Simulation summary

Formula & Space group & Case & Functional & Remark & Result \\
\hline
C3H8AgN5O2 & P21 & - & r²SCAN+rVV10 & - & n(Ag 4d) per atom summed over filled states 9.8; centre of gravity of the occupied Ag 4d states with respect to the top of the valence band -2.39 eV; n(C 2p) per atom summed over filled states 2.1; centre of gravity of the occupied C 2p states with respect to the top of the valence band -5.67 eV; n(O 2p) per atom summed over filled states 4.6; centre of gravity of the occupied O 2p states with respect to the top of the valence band -3.64 eV \\
orthorhombic Ba3Ag9Au2 & Immm & - & r2SCAN meta-GGA & - & unscreened plasma energy of the conduction electrons 3.99 eV; minimum Drude plasma frequency over polarization directions 3.62 eV; first (lowest) plasmon energy 7.23 eV; LSPR quality factor −ε′/ε″ (λ = 633 nm) 0.61; solar-weighted absorptance of an optically thick sample 37 %; luminous transmittance of a 10 nm thick film 36 % \\
tetragonal Ag3AlS4 & I-42m & - & OFR2 & doubtful: it includes the strain energy of another functional's geometry & E_form -0.37 eV/atom \\
monoclinic Zr5P10O28F14 & C2/m & - & HSE06 hybrid DFT & - & calculated E_gap 6.09 eV \\
monoclinic MgMnScS4 & C2/c & - & r2SCAN meta-GGA & - & energy above the hull (EAH) 48 meV/atom; atomisation energy per atom 4.52 eV/atom; crystal density 2.90 g/cm^3 \\
monoclinic C16H12O2 & P21 & - & HSE06 hybrid DFT & - & calculated minimum vertical gap between the valence and conduction bands 3.40 eV; calculated fundamental gap including spin–orbit effects 3.36 eV \\
Fm-3m ThGe(100) on P-4m2 CdZnTe2(100) [zincblende (110)] & - & - & r²SCAN+rVV10 & - & shortest distance across the interface 2.64 angstrom; interfacial dipole -0.699 eV \\
rhombohedral BiMg2ZrO6 & R3 & - & r2SCAN meta-GGA & - & avg. Bader charge (Bi) 2.17 e; avg. Bader charge (Mg) 1.76 e; avg. Bader charge (Zr) 2.65 e; avg. Bader charge (O) -1.39 e \\
monoclinic LiAgO2 & C2/c & - & SevenNet-l3i5 (machine-learned potential) & - & E_form -0.68 eV/atom \\
triclinic Cu2ZnSiSe3S & P1 & temperature: 900, bands: hse06, carriers: holes, doping: 19 & strained cells' stresses (r²SCAN) & - & longitudinal elastic constant supplied to AMSET 119 GPa \\
monoclinic SrMnF5 & C2/c & - & r²SCAN+U & without LO-TO splitting & highest Γ-point phonon frequency 630 cm⁻¹ \\
monoclinic Cs3La2TbS6 & C2/m & - & r²SCAN+rVV10 & - & shortest Tb–S bond length 2.79 angstrom; shortest La–S bond length 2.91 angstrom; shortest Cs–S bond length 3.48 angstrom \\